Computed values

## orthorhombic Ba$_3$Sn$_5$ [Cmcm]
r2SCAN results
unit cell volume (32 atoms): 1139 Å³

## Cs4Sn2Br3Cl9 [Cm]
r2SCAN results
unit cell volume: 1188 Å³
number of atoms in the cell: 36

## tetragonal V$_3$Te$_2$ [I4/mmm]
HSE06+D3(BJ) results
cell volume: 174.2 Å³
number of formula units Z: 2
volume per atom: 17.42 Å³

## PtCu5Al4 [P3m1]
HSE06 results
unit-cell volume (Z = 1): 138.8 Å³

## monoclinic lanthanum metaborate [P2$_1$/c]
r2SCAN results
unit cell volume (Z = 4): 364.0 Å³

## tetragonal Nb$_8$Os [I4/mmm]
r2SCAN results
cell volume V: 314.3 Å³
number of atoms in the cell: 18
volume per atom: 17.46 Å³

## tetragonal AgCuAuI$_4$ [I$\bar{4}$]
GFN1-xTB (tight binding) results
cell volume: 467.0 Å³
number of formula units Z: 2
volume per atom: 33.36 Å³

## rhombohedral Ba$_2$Co$_2$Zn [R$\bar{3}$m]
SevenNet-0 (machine-learned potential) results
remark: doubtful: it relaxed to a cell whose proportions differ from the given one's by over 8%
unit cell volume (hexagonal axes, Z = 3): 509.5 Å³

## trigonal ZrSiGe$_2$ [P3m1]
PET-OMat-S (machine-learned potential) results
unit cell volume: 167.2 Å³
number of formula units Z: 2

## triclinic LiMnF$_3$ [P1]
r2SCAN results
unit cell volume: 221.8 Å³
number of formula units Z: 4

## monoclinic Hf$_2$PdSb [P2$_1$/m]
r2SCAN results
volume of the unit cell: 165.4 Å³
number of atoms in the cell: 8

## rhombohedral Ba$_2$MnRuO$_6$ [R$\bar{3}$m]
HSE06 results
unit-cell volume (hexagonal axes): 1196 Å³
number of atoms in the cell: 90

## monoclinic YMgAlGeO$_6$ [P2$_1$/c]
r2SCAN results
cell volume V: 462.4 Å³
number of atoms in the cell: 40

## orthorhombic TaMoCo$_2$ [Cmmm]
LDA results
volume of the unit cell (8 atoms): 101.8 Å³

## tetragonal zinc orthotitanate [P4$_3$22]
PBEsol results
volume of the conventional unit cell (28 atoms): 300.7 Å³

## rhombohedral ZnInAsTe [R3m]
r2SCAN results
volume of the unit cell (hexagonal axes, 12 atoms): 343.1 Å³
volume per atom: 28.59 Å³

## LiAgIn2Se3Te [P1]
PBEsol results
volume of the conventional unit cell (8 atoms): 223.5 Å³

## LiIn2SnBr5 [Cmc21]
r2SCAN+rVV10 results
cell volume: 1098 Å³
number of formula units Z: 4

## trigonal Cu$_5$FeSe$_6$ [P3m1]
PET-OMat-S (machine-learned potential) results
conventional cell volume: 239.3 Å³
number of atoms in the cell: 12
volume per atom: 19.94 Å³

## monoclinic Au$_2$CuAgS$_8$ [P2]
r2SCAN results
volume of the conventional unit cell (12 atoms): 238.6 Å³

## rhombohedral LaAuBi [R$\bar{3}$m]
r2SCAN+rVV10 results
unit cell volume (hexagonal axes, 18 atoms): 520.7 Å³
volume per atom: 28.93 Å³

## cubic Ge$_6$SiO$_8$ [F$\bar{4}$3m]
MACE-MPA-0 (machine-learned potential) results
cell volume V (60 atoms): 958.8 Å³
volume per atom: 15.98 Å³

## monoclinic zirconium tungstate [C2/m]
r2SCAN results
cell volume V (22 atoms): 347.2 Å³

## rhombohedral Ba$_4$Nb$_2$WO$_{12}$ [R3m]
r2SCAN results
unit cell volume (hexagonal axes): 815.7 Å³
number of formula units Z: 3

## cubic double perovskite Cs$_2$KInCl$_6$
r2SCAN results
volume of the unit cell (Z = 4): 1320 Å³
volume per atom: 32.99 Å³

## orthorhombic Sr$_2$HfZrO$_6$ [Pmna]
PBE results
unit-cell volume (20 atoms): 281.1 Å³

## C10H8BrS8 [C2/c]
r2SCAN+rVV10 results
cell volume V (Z = 4): 1498 Å³

## CaLu2Hf3N6 [C2/m]
r2SCAN results
volume of the unit cell: 298.8 Å³
number of formula units Z: 2

## TlGaSe2 [I4/mcm]
r2SCAN results
volume of the unit cell: 423.7 Å³
number of formula units Z: 4

## FeSc2TaS6 [P-31m]
r2SCAN+rVV10 results
cell volume V (10 atoms): 193.4 Å³
volume per atom: 19.34 Å³

## triclinic AgPI$_3$ [P$\bar{1}$]
r2SCAN+rVV10 results
unit cell volume: 366.1 Å³
number of formula units Z: 2
volume per atom: 36.61 Å³

## hexagonal SrPd$_2$Ga [P6$_3$/mmc]
PBEsol results
conventional cell volume (Z = 2): 169.4 Å³